{"formula": "InGaAlSb3", "sg": "Imm2", "case": "O on Sb's site, site 2b at 0 0.5 0.59", "xc": "r²SCAN+rVV10 with HSE06 band edges", "remark": "further charges may be stable", "ε(−/+) − Ev [eV]": 0.08, "Ec − ε(−/+) [eV]": 0.87}
{"formula": "HfO2", "sg": "Pca21", "case": "interstitial Au", "xc": "HSE06", "remark": "further charges may be stable", "ε(−/+) − Ev [eV]": 3.46, "Ec − ε(−/+) [eV]": 2.63}
{"formula": "monoclinic zirconium dioxide", "sg": "P2₁/c", "case": "Sc_Zr–Cl_O", "xc": "r²SCAN", "remark": "the host may rearrange around Cl_O–Sc_Zr(+4)", "ε(2+/4+) − Ev [eV]": -0.42}
{"formula": "Ca₃Ga₂P₄", "sg": "C2/c", "case": "Ga_Ca, site 4e at 0 0.1 0.25", "xc": "r²SCAN with HSE06 band edges", "remark": "further charges may be stable", "ε(0/+) − Ev [eV]": 0.52, "Ec − ε(0/+) [eV]": 1.17, "ε(−/0) − Ev [eV]": 0.63, "Ec − ε(−/0) [eV]": 1.06}
{"formula": "Nb₂NiRuSn₂", "sg": "I4̄2d", "case": "C_Sn", "xc": "r²SCAN with HSE06 band edges", "ε(3+/4+) − Ev [eV]": 0.26, "Ec − ε(3+/4+) [eV]": 0.31}
{"formula": "La3AlO6", "sg": "Cmc21", "case": "interstitial La", "xc": "DD-RSH-CAM", "ε(2+/3+) − Ev [eV]": 5.23, "Ec − ε(2+/3+) [eV]": 1.93, "ε(+/2+) − Ev [eV]": 5.70, "Ec − ε(+/2+) [eV]": 1.45, "ε(0/+) − Ev [eV]": 5.94, "Ec − ε(0/+) [eV]": 1.22}
{"formula": "Dy₂OS₂", "sg": "Pnma", "case": "N_O", "xc": "r²SCAN with HSE06 band edges", "remark": "4f levels left out", "ε(−/0) − Ev [eV]": 0.83, "Ec − ε(−/0) [eV]": 2.30}
{"formula": "HfZrO4", "sg": "Pc", "case": "La on Hf's site next to Sc on Hf's site, an ordered alloy", "xc": "HSE06", "remark": "the host may rearrange around La_Hf–Sc_Hf(0)", "ε(2−/0) − Ev [eV]": 1.30, "Ec − ε(2−/0) [eV]": 4.28}